{"compound": "CsAgF2", "space_group": "Cmcm", "method": "r²SCAN", "mean net atomic charge of Cs from Bader analysis [e]": 0.89, "mean net atomic charge of Ag from Bader analysis [e]": 0.72, "mean net atomic charge of F from Bader analysis [e]": -0.80}
{"compound": "AmCs4O6", "space_group": "R-3c, no. 167", "method": "r2SCAN shifted to the HSE06 gap", "calculated absorption edge offset above Eg [eV]": 0.29, "direct absorption edge (α = 10 μm⁻¹) [eV]": 2.77, "direct absorption coefficient at 589 nm [per μm]": 0.00, "photovoltaic efficiency limit of a 0.5 μm film from direct optical transitions [%]": 8.7}
{"compound": "ThCr2Si2-type PrNi2As2", "space_group": "I4/mmm", "method": "r²SCAN", "G [GPa]": 54.4, "Young's modulus [GPa]": 140, "Poisson ratio (ν)": 0.29, "ρ_calc [g cm⁻³]": 8.03, "bulk modulus B [GPa]": 109, "universal anisotropy index (5G_V/GR + KV/KR − 6)": 0.64}
{"compound": "EuPd2Si2", "space_group": "I4/mmm, no. 139", "method": "r2SCAN+D3", "ΔHf [eV atom⁻¹]": -0.87}
{"compound": "ordered Sn0.75Ge0.25O2", "space_group": "Immm, no. 71", "method": "HSE06", "ΔHf [eV atom⁻¹]": -1.65}
{"compound": "InSe3TlZn", "space_group": "P21/m, no. 11", "method": "r2SCAN+rVV10", "energy above the convex hull [meV atom⁻¹]": 62, "cohesive energy per atom [eV atom⁻¹]": 3.12, "ρ_calc [g cm⁻³]": 6.50, "formation energy with SOC [eV atom⁻¹]": -0.632}
{"compound": "CaClSi", "space_group": "R-3m, no. 166", "method": "r2SCAN+rVV10", "energy above the convex hull [meV atom⁻¹]": 56, "cohesive energy per atom [eV atom⁻¹]": 4.35, "ρ_calc [g cm⁻³]": 2.38}
{"compound": "K4P2S6·4H2O", "space_group": "P21/c", "system": "(001) surface, ending in O (out of SO) over S (out of SO) and 2 H", "method": "r²SCAN", "occupied surface-state energy referenced to the valence band top [eV]": 0.16, "mean of the two principal surface stresses (tension positive) [N/m]": 0.3}
{"compound": "MnNi3", "space_group": "P63/mmc, no. 194", "method": "r²SCAN", "ρ_calc [g cm⁻³]": 8.51, "energy relative to competing phases [meV atom⁻¹]": 32, "cohesive energy per atom [eV atom⁻¹]": 4.47, "Fermi-level density of states [per eV per atom]": 0.65}
{"compound": "O12SrTi4Zn3", "space_group": "Im-3, no. 204", "method": "r²SCAN", "electron density-of-states effective mass [m₀]": 1.2, "NC (300 K) [cm^-3]": 3.1e+19, "CB1–CB2 separation [eV]": 0.00, "effective mass of a hole (m*h) [m₀]": 1.3, "DOS effective mass m*_DOS (holes) [m₀]": 2.5, "hole effective density of states (Nv) at 300 K [cm^-3]": 9.8e+19}
{"compound": "Ta3Te2", "space_group": "I4/mmm, no. 139", "method": "r2SCAN+rVV10", "density of states at the Fermi level [per eV per atom]": 0.45}
{"compound": "YZnSn2", "space_group": "P4/nmm", "method": "PBEsol+SOC", "unscreened plasma frequency [eV]": 4.9, "⟨v_F²⟩^(1/2) [×10⁶ m/s]": 0.72, "logarithmic average phonon frequency ω_log [meV]": 6.0, "Allen–Dynes root-mean-square phonon frequency ω2 [meV]": 11, "λ⟨ω²⟩ [meV²]": 84, "phonon energy at which the cumulative electron-phonon coupling λ(ω) reaches half its total [meV]": 7.2}
{"compound": "AgAu3Sr3", "space_group": "C2/m, no. 12", "method": "r²SCAN", "density of states at the Fermi level [per eV per atom]": 0.50}
{"compound": "S2Te2TiW", "space_group": "P-6m2, no. 187", "method": "LDA", "total magnetic moment per atom [μB/atom]": 0.00}
{"compound": "Sc2MoO6", "space_group": "P42/mnm", "system": "electrons", "method": "HSE06+SOC", "thermopower at 600 K for a doping level of 1e+18 cm⁻³ [uV/K]": -736, "thermopower at 600 K for a doping level of 1e+19 cm⁻³ [uV/K]": -538, "thermopower at 600 K for a doping level of 1e+20 cm⁻³ [uV/K]": -341, "thermopower at 600 K for a doping level of 1e+21 cm⁻³ [uV/K]": -156}
{"compound": "cobalt antimony sulfide", "space_group": "P213, no. 198", "method": "r²SCAN", "maximum longitudinal piezoelectric coefficient e33* [C m⁻²]": 0.11, "max. longitudinal piezo coefficient d [pC/N]": 0.7, "max. shear d coefficient [pC/N]": 1.2, "hydrostatic piezoelectric strain coefficient (magnitude) [pC/N]": 0.0, "highest longitudinal piezoelectric coefficient g [mV m/N]": 2.9, "maximum thickness-mode electromechanical coupling coefficient k_t² [%]": 0.0}
{"compound": "R-3c Ga2O3(0001) on F-43m AlSb(111)B", "method": "r2SCAN+rVV10", "work of separation per unit area [J/m2]": 1.88, "shortest film–substrate distance [Å]": 1.77, "interface dipole Δ [eV]": -0.508}
{"compound": "N6Np2PuU3", "space_group": "C2/m, no. 12", "method": "r²SCAN", "mean net atomic charge of U from Bader analysis [e]": 1.88, "mean net atomic charge of Np from Bader analysis [e]": 1.63, "mean net atomic charge of Pu from Bader analysis [e]": 1.47, "mean net atomic charge of N from Bader analysis [e]": -1.73}
{"compound": "Li4O8Sn3", "space_group": "R-3m, no. 166", "method": "r²SCAN", "volume per atom [Å^3/atom]": 10.8}
{"compound": "PdAgAuSn2", "space_group": "P4/nmm", "method": "r²SCAN", "mean Pd Bader volume [Å3]": 20.7, "mean Ag Bader volume [Å3]": 17.6, "mean Au Bader volume [Å3]": 22.1, "mean Sn Bader volume [Å3]": 20.2}
{"compound": "C2N2Te3", "space_group": "Pnma, no. 62", "method": "HSE06", "calculated bandgap [eV]": 2.29}
{"compound": "CdGeO4Zn", "space_group": "Imma, no. 74", "method": "PET-OMat-S (machine-learned potential)", "bulk modulus [GPa]": 126}
{"compound": "CuS3ScTl", "space_group": "P21/m, no. 11", "method": "r²SCAN", "ΔHf [eV atom⁻¹]": -1.11}
{"compound": "SrMg2Ga2N4", "space_group": "Cm", "method": "r²SCAN", "mean net atomic charge of Sr from Bader analysis [e]": 1.50, "mean net atomic charge of Mg from Bader analysis [e]": 1.68, "mean net atomic charge of Ga from Bader analysis [e]": 1.54, "mean net atomic charge of N from Bader analysis [e]": -1.98}
{"compound": "Ga2MnMoO8", "space_group": "Cmmm, no. 65", "method": "r2SCAN+U", "stiffness matrix element C44 [GPa]": 99.0, "stiffness matrix element C55 [GPa]": 126, "stiffness matrix element C66 [GPa]": 37.8}
{"compound": "BaCe2CoS5", "space_group": "I4/mcm, no. 140", "method": "r²SCAN", "energy above the convex hull [meV atom⁻¹]": 0.0, "cohesive energy per atom [eV atom⁻¹]": 5.30, "ρ_calc [g cm⁻³]": 5.01}
{"compound": "CoFe2MnNi2", "space_group": "P2/m, no. 10", "system": "in the unit cell of MnCoPt2Ni2", "method": "BLYP", "total magnetic moment per atom [μB/atom]": 1.89}
{"compound": "B3Li3O9Pr2", "space_group": "P21/c, no. 14", "method": "r²SCAN", "G [GPa]": 43.7, "Young's modulus [GPa]": 115, "Poisson ratio (ν)": 0.32, "ρ_calc [g cm⁻³]": 4.46, "bulk modulus B [GPa]": 104, "universal anisotropy index (5G_V/GR + KV/KR − 6)": 0.38}
{"compound": "zinc-blende AlP", "space_group": "F-43m", "system": "Al on P's site, in the growth that favours it most", "method": "r2SCAN with HSE06 band edges", "remark": "further charges may be stable", "formation energy at the VBM for charge state -2 [eV]": 7.36}
{"compound": "AgCrF5", "space_group": "C2/m, no. 12", "method": "r2SCAN+U", "minimum Cr–F interatomic distance [Å]": 1.89, "minimum Ag–F interatomic distance [Å]": 2.08}
{"compound": "(001)-oriented Ca4Na2O4Sn3Sr5 surface", "space_group": "Cmmm, no. 65", "method": "r2SCAN+rVV10", "surface energy σ [J/m2]": 0.91}
{"compound": "Gd6O12Se", "space_group": "R-3, no. 148", "method": "r²SCAN", "AFM ordering temperature (TN) [K]": 4.3, "magnetic transition temperature (MFA) [K]": 11, "ΘCW [K]": -29, "magnon band width [meV]": 1.0, "maximum spin-wave velocity [km/s]": 0.36, "spin-wave velocity along the slowest direction [km/s]": 0.13}